Calculated properties

r2SCAN+rVV10 with HSE06 band edges gives interstitial H in Rb2S2 (P-62m) a zero phonon line (electron capture at charge 0) of 1.34 eV, a relaxation energy (electron capture at charge 0) of 0.79 eV, a mean phonon energy (electron capture at charge 0) of 28 meV, a lower bound on the Huang Rhys factor (electron capture at charge 0) of 28.2, a classical barrier to nonradiative capture (electron capture at charge 0) of 0.10 eV and an emission peak if radiative (electron capture at charge 0) of 0.55 eV.

r2SCAN+U+rVV10 gives Cl6 Co1 Sb1 Tl1 (P312) a field gradient Vzz (Tl) of -4.60 ×10²¹ V/m², a field gradient's asymmetry (Tl) of 0.00, a field gradient Vzz (Co) of 8.43 ×10²¹ V/m², a field gradient's asymmetry (Co) of 0.00, a quadrupole coupling size (Co) of 85.6 MHz and a highest NQR line (Co) of 18.3 MHz.

BEEF-vdW predicts that a neutral vacant Pt site (Va_{Pt}) (site 1 of 2) in K3 O4 Pt2 (Cmcm) (cell size N_atoms = 36) has a density of states within about 0.4 eV of the Fermi level of 0.625 states/eV per atom.

r2SCAN+D4 predicts that F4 Mg1 Rb1 Tl1 (I4mm) ((001)-plane biaxial strain: +2.4%, cell clamped out of plane) has a lowest optical phonon at the zone centre (negative if imaginary) of 45.26 cm⁻¹, a mean electronic relative permittivity of 2.563, a long-wavelength refractive index (mean over directions) of 1.601 and a birefringence (extraordinary less ordinary index) of -0.050.

G0W0 from HSE06 with spin-orbit coupling gives Al1 Ga2 Te3 (C2/m) an inversion energy by G0W0 (negative if inverted) of 1.96 eV and a margin of the class by G0W0 of 1.96 eV.

r2SCAN+rVV10 predicts that C8H5NO3 (P21/c) has an electron mass (at 2° from c) of 3.6 m_e, an electron mass (along b) of 4.4 m_e and an electron mass (at 2° from the normal to the bc plane) of 16 m_e.

r2SCAN with HSE06 band edges gives Ge on As's site in TaRuAs (F-43m) a transition level above valence band (0/-1) of 0.01 eV and a transition level below conduction band (0/-1) of 1.32 eV.

In the lab, Cr2O3 (R-3c) shows a refractive index of 2.55 (hexagonal). PBEsol+U gives corundum-type Cr2O3 (remark: of the electrons alone, at long wavelengths, on the crystal relaxed again in that) a refractive index of 2.54 and a birefringence of 0.0559.